r2SCAN+rVV10 gives AgBaS4Ta (P21/m) a hole effective mass m_h* at 7° from the (100) normal of 1.0 m₀, a hole effective mass along the b axis of 2.2 m₀ and a hole band mass in a direction inclined at 7° to [001] of 3.0 m₀.

r2SCAN+rVV10 gives AmCl6Fr2K (Fm-3m) a valence band edge splitting ΔE_v between spin channels of 1.80 eV and an opposite-spin conduction band edge above the CBM of 2.56 eV.